Computed values

We ran r2SCAN on the Zr-Ta compound Zr5Ta in Cm and found that its plasma frequency is 3.58 eV, its rms Fermi velocity is 3.39 ×10⁵ m/s, its resistivity times mean free path is 13.9 ×10⁻¹⁶ Ω m², its lowest plasma frequency is 3.16 eV, its highest plasma frequency is 4.14 eV and its resistivity times mean free path along best axis is 10.6 ×10⁻¹⁶ Ω m².

When the Ti-Ta-Cr compound TiTa3Cr8 in R3m is calculated with r2SCAN, the plasma frequency is 4.12 eV, the rms Fermi velocity is 3.70 ×10⁵ m/s, the resistivity times mean free path is 11.7 ×10⁻¹⁶ Ω m², the lowest plasma frequency is 3.91 eV, the highest plasma frequency is 4.21 eV and the resistivity times mean free path along best axis is 11.1 ×10⁻¹⁶ Ω m².

We ran r2SCAN on cerium protactinium oxide (CePa4O10) in I4/mmm and found that its plasma frequency is 1.10 eV, its rms Fermi velocity is 1.09 ×10⁵ m/s, its resistivity times mean free path is 48.5 ×10⁻¹⁶ Ω m², its lowest plasma frequency is 0.59 eV, its highest plasma frequency is 1.29 eV and its resistivity times mean free path along best axis is 37.0 ×10⁻¹⁶ Ω m².

We ran r2SCAN on the Ti-Ta-Nb compound Ti5TaNb2 in Cm and found that its plasma frequency is 4.02 eV, its rms Fermi velocity is 2.99 ×10⁵ m/s, its resistivity times mean free path is 9.62 ×10⁻¹⁶ Ω m², its lowest plasma frequency is 3.92 eV, its highest plasma frequency is 4.15 eV and its resistivity times mean free path along best axis is 9.01 ×10⁻¹⁶ Ω m².

When TaRuRh2 in P4/mmm is calculated with r2SCAN, the plasma frequency is 6.15 eV, the rms Fermi velocity is 5.23 ×10⁵ m/s, the resistivity times mean free path is 7.52 ×10⁻¹⁶ Ω m², the lowest plasma frequency is 5.82 eV, the highest plasma frequency is 6.77 eV and the resistivity times mean free path along best axis is 6.56 ×10⁻¹⁶ Ω m².

We ran r2SCAN on CaAgZn in Ima2 and found that its plasma frequency is 4.47 eV, its rms Fermi velocity is 5.60 ×10⁵ m/s, its resistivity times mean free path is 15.3 ×10⁻¹⁶ Ω m², its lowest plasma frequency is 3.72 eV, its highest plasma frequency is 5.16 eV and its resistivity times mean free path along best axis is 11.8 ×10⁻¹⁶ Ω m².

When the K-Au-Pb compound K3Au5Pb in Imma is calculated with r2SCAN, the plasma frequency is 2.63 eV, the rms Fermi velocity is 5.94 ×10⁵ m/s, the resistivity times mean free path is 45.0 ×10⁻¹⁶ Ω m², the lowest plasma frequency is 1.81 eV, the highest plasma frequency is 3.54 eV and the resistivity times mean free path along best axis is 25.6 ×10⁻¹⁶ Ω m².

We ran r2SCAN on the Sc-Co-Rh compound Sc6CoRh2 in Fmmm and found that its plasma frequency is 2.56 eV, its rms Fermi velocity is 2.73 ×10⁵ m/s, its resistivity times mean free path is 23.0 ×10⁻¹⁶ Ω m², its lowest plasma frequency is 2.37 eV, its highest plasma frequency is 2.81 eV and its resistivity times mean free path along best axis is 21.2 ×10⁻¹⁶ Ω m².

We ran r2SCAN on the Zr-Co compound Zr2Co in C2/m and found that its plasma frequency is 3.36 eV, its rms Fermi velocity is 3.16 ×10⁵ m/s, its resistivity times mean free path is 14.4 ×10⁻¹⁶ Ω m², its lowest plasma frequency is 2.57 eV, its highest plasma frequency is 4.40 eV and its resistivity times mean free path along best axis is 8.82 ×10⁻¹⁶ Ω m².

When the La-Co-Ni compound La2Co5Ni5 in Pmmm is calculated with r2SCAN, the plasma frequency is 3.54 eV, the rms Fermi velocity is 3.10 ×10⁵ m/s, the resistivity times mean free path is 15.0 ×10⁻¹⁶ Ω m², the lowest plasma frequency is 3.13 eV, the highest plasma frequency is 4.04 eV and the resistivity times mean free path along best axis is 12.3 ×10⁻¹⁶ Ω m².

We ran r2SCAN on MnCoPt2 in P4/mmm and found that its plasma frequency is 4.71 eV, its rms Fermi velocity is 5.51 ×10⁵ m/s, its resistivity times mean free path is 13.2 ×10⁻¹⁶ Ω m², its lowest plasma frequency is 4.70 eV, its highest plasma frequency is 4.75 eV and its resistivity times mean free path along best axis is 11.9 ×10⁻¹⁶ Ω m².

We ran r2SCAN on La3Pd2Al7 in R-3m and found that its plasma frequency is 3.87 eV, its rms Fermi velocity is 5.20 ×10⁵ m/s, its resistivity times mean free path is 17.8 ×10⁻¹⁶ Ω m², its lowest plasma frequency is 3.50 eV, its highest plasma frequency is 4.05 eV and its resistivity times mean free path along best axis is 15.9 ×10⁻¹⁶ Ω m².

When the Ti-Nb-Ru compound Ti3NbRu4 in Pmmm is calculated with r2SCAN, the plasma frequency is 4.40 eV, the rms Fermi velocity is 5.86 ×10⁵ m/s, the resistivity times mean free path is 15.4 ×10⁻¹⁶ Ω m², the lowest plasma frequency is 3.74 eV, the highest plasma frequency is 4.73 eV and the resistivity times mean free path along best axis is 13.4 ×10⁻¹⁶ Ω m².

When the Hf-Pd-Cu compound HfPd2Cu in P4/mmm is calculated with r2SCAN, the plasma frequency is 4.99 eV, the rms Fermi velocity is 7.21 ×10⁵ m/s, the resistivity times mean free path is 14.5 ×10⁻¹⁶ Ω m², the lowest plasma frequency is 4.04 eV, the highest plasma frequency is 5.40 eV and the resistivity times mean free path along best axis is 12.2 ×10⁻¹⁶ Ω m².

We ran r2SCAN+U on AmBa2Cu2O7Tl in Pmm2 and found that its plasma frequency is 0.32 eV, its rms Fermi velocity is 0.90 ×10⁵ m/s, its resistivity times mean free path is 539 ×10⁻¹⁶ Ω m², its lowest plasma frequency is 0.01 eV, its highest plasma frequency is 0.39 eV and its resistivity times mean free path along best axis is 357 ×10⁻¹⁶ Ω m².

We ran r2SCAN on the Sr-Ni-Ga compound Sr3NiGa10 in Pmmm and found that its plasma frequency is 3.90 eV, its rms Fermi velocity is 5.65 ×10⁵ m/s, its resistivity times mean free path is 19.6 ×10⁻¹⁶ Ω m², its lowest plasma frequency is 2.47 eV, its highest plasma frequency is 4.45 eV and its resistivity times mean free path along best axis is 14.8 ×10⁻¹⁶ Ω m².

When NbO2 in P21/c is calculated with r2SCAN, the plasma frequency is 0.61 eV, the rms Fermi velocity is 1.73 ×10⁵ m/s, the resistivity times mean free path is 250 ×10⁻¹⁶ Ω m², the lowest plasma frequency is 0.20 eV, the highest plasma frequency is 0.98 eV and the resistivity times mean free path along best axis is 101 ×10⁻¹⁶ Ω m².

When the Ta-Nb compound TaNb in Fd-3m is calculated with r2SCAN, the plasma frequency is 8.69 eV, the rms Fermi velocity is 6.32 ×10⁵ m/s and the resistivity times mean free path is 4.30 ×10⁻¹⁶ Ω m².

When Rh2CuBi in Fm-3m is calculated with r2SCAN, the plasma frequency is 4.74 eV, the rms Fermi velocity is 4.16 ×10⁵ m/s, the resistivity times mean free path is 11.2 ×10⁻¹⁶ Ω m² and the spin polarisation of current is 7 %.

We ran r2SCAN+rVV10 on cesium indium neptunium selenide (CsInNpSe3) in P2_1/m and found that its plasma frequency is 1.62 eV, its rms Fermi velocity is 3.57 ×10⁵ m/s, its resistivity times mean free path is 75.2 ×10⁻¹⁶ Ω m², its lowest plasma frequency is 0.15 eV, its highest plasma frequency is 2.75 eV and its resistivity times mean free path along best axis is 26.6 ×10⁻¹⁶ Ω m².

We ran r2SCAN on Mg17InAl11 in Cm and found that its plasma frequency is 4.39 eV, its rms Fermi velocity is 6.76 ×10⁵ m/s, its resistivity times mean free path is 18.8 ×10⁻¹⁶ Ω m², its lowest plasma frequency is 4.33 eV, its highest plasma frequency is 4.44 eV and its resistivity times mean free path along best axis is 18.6 ×10⁻¹⁶ Ω m².

When the La-Cu-Zn compound LaCuZn in Pnma is calculated with r2SCAN, the plasma frequency is 2.85 eV, the rms Fermi velocity is 3.42 ×10⁵ m/s, the resistivity times mean free path is 23.2 ×10⁻¹⁶ Ω m², the lowest plasma frequency is 2.48 eV, the highest plasma frequency is 3.04 eV and the resistivity times mean free path along best axis is 21.0 ×10⁻¹⁶ Ω m².

When the Ca-Pt-Ga-Al compound CaPtGa2Al in Imm2 is calculated with r2SCAN, the plasma frequency is 5.81 eV, the rms Fermi velocity is 8.28 ×10⁵ m/s, the resistivity times mean free path is 12.7 ×10⁻¹⁶ Ω m², the lowest plasma frequency is 5.66 eV, the highest plasma frequency is 5.94 eV and the resistivity times mean free path along best axis is 11.9 ×10⁻¹⁶ Ω m².

We ran r2SCAN on zinc silicon arsenide (ZnSiAs2) in R3m and found that its plasma frequency is 1.13 eV, its rms Fermi velocity is 3.31 ×10⁵ m/s, its resistivity times mean free path is 136 ×10⁻¹⁶ Ω m², its lowest plasma frequency is 0.81 eV, its highest plasma frequency is 1.26 eV and its resistivity times mean free path along best axis is 114 ×10⁻¹⁶ Ω m².

When GeRhSiY2 in C2/m is calculated with r2SCAN, the plasma frequency is 2.81 eV, the rms Fermi velocity is 3.88 ×10⁵ m/s, the resistivity times mean free path is 26.2 ×10⁻¹⁶ Ω m², the lowest plasma frequency is 2.38 eV, the highest plasma frequency is 3.35 eV and the resistivity times mean free path along best axis is 21.2 ×10⁻¹⁶ Ω m².

We ran r2SCAN on nickel aluminum phosphide (Ni7AlP2) in I4/mmm and found that its plasma frequency is 4.11 eV, its rms Fermi velocity is 3.91 ×10⁵ m/s, its resistivity times mean free path is 13.8 ×10⁻¹⁶ Ω m², its lowest plasma frequency is 3.87 eV, its highest plasma frequency is 4.23 eV and its resistivity times mean free path along best axis is 12.3 ×10⁻¹⁶ Ω m².

We ran r2SCAN on the Ca-Rh-Cu-In compound Ca2RhCuIn in Imm2 and found that its plasma frequency is 4.59 eV, its rms Fermi velocity is 5.75 ×10⁵ m/s, its resistivity times mean free path is 14.3 ×10⁻¹⁶ Ω m², its lowest plasma frequency is 3.54 eV, its highest plasma frequency is 6.13 eV and its resistivity times mean free path along best axis is 8.94 ×10⁻¹⁶ Ω m².

When the Sc-Ni-Ga compound Sc4NiGa in P2_1/m is calculated with r2SCAN, the plasma frequency is 1.93 eV, the rms Fermi velocity is 1.91 ×10⁵ m/s, the resistivity times mean free path is 27.6 ×10⁻¹⁶ Ω m², the lowest plasma frequency is 1.76 eV, the highest plasma frequency is 2.05 eV and the resistivity times mean free path along best axis is 22.8 ×10⁻¹⁶ Ω m².

When the Ba-Ca-Au compound Ba2Ca2Au3 in C2/m is calculated with r2SCAN, the plasma frequency is 2.04 eV, the rms Fermi velocity is 3.05 ×10⁵ m/s, the resistivity times mean free path is 39.2 ×10⁻¹⁶ Ω m², the lowest plasma frequency is 1.87 eV, the highest plasma frequency is 2.24 eV and the resistivity times mean free path along best axis is 33.8 ×10⁻¹⁶ Ω m².

When the Ta-Mo-Co compound TaMoCo in Ima2 is calculated with r2SCAN, the plasma frequency is 3.33 eV, the rms Fermi velocity is 2.46 ×10⁵ m/s, the resistivity times mean free path is 11.9 ×10⁻¹⁶ Ω m², the lowest plasma frequency is 3.27 eV, the highest plasma frequency is 3.37 eV and the resistivity times mean free path along best axis is 11.3 ×10⁻¹⁶ Ω m².

When the Ba-Pt-In compound Ba3Pt4In2 in C2/m is calculated with r2SCAN, the plasma frequency is 3.07 eV, the rms Fermi velocity is 5.32 ×10⁵ m/s, the resistivity times mean free path is 28.8 ×10⁻¹⁶ Ω m², the lowest plasma frequency is 2.26 eV, the highest plasma frequency is 3.62 eV and the resistivity times mean free path along best axis is 21.3 ×10⁻¹⁶ Ω m².

We ran r2SCAN on magnesium palladium silicide (Mg6Pd16Si7) in Fm-3m and found that its plasma frequency is 3.03 eV, its rms Fermi velocity is 3.23 ×10⁵ m/s and its resistivity times mean free path is 19.7 ×10⁻¹⁶ Ω m².